formula	symmetry	functional	theoretical least direct gap [eV]	theoretical band gap with spin-orbit coupling [eV]
Ac2CuOsO8	P-1, no. 2	HSE06	1.01	0.91